DFT results

* ordered Hg<sub>0.75</sub>Zn<sub>0.25</sub>S [I-42m, #121], temperature: 300: derived from AMSET without the carriers' screening of phonons (r2SCAN's bands fitted to HSE06's, with spin-orbit coupling), and from the phonons' Boltzmann equation (r2SCAN+rVV10) figure of merit zT at 600 K and optimal hole doping, with κ<sub>l</sub> scaled from its 300 K value 1.43
* SnSi<sub>2</sub>S<sub>6</sub> [C2/c, #15]: derived from AMSET without the carriers' screening of phonons (r2SCAN's bands fitted to HSE06's, with spin-orbit coupling), and from the phonons' Boltzmann equation (r2SCAN+rVV10) figure of merit zT at 600 K and optimal hole doping, with κ<sub>l</sub> scaled from its 300 K value 0.122
* ordered CdTe<sub>0.5</sub>Se<sub>0.5</sub> [P-4m2, #115]: derived from AMSET without the carriers' screening of phonons (r2SCAN's bands fitted to HSE06's, with spin-orbit coupling), and from the phonons' Boltzmann equation (r2SCAN+rVV10) figure of merit zT at 600 K and optimal hole doping, with κ<sub>l</sub> scaled from its 300 K value 0.297
* MgBeSn<sub>2</sub>P<sub>4</sub> [I-4, #82]: derived from AMSET without the carriers' screening of phonons (r2SCAN's bands fitted to HSE06's, with spin-orbit coupling), and from the phonons' Boltzmann equation (r2SCAN+rVV10) figure of merit zT at 600 K and optimal hole doping, with κ<sub>l</sub> scaled from its 300 K value 0.188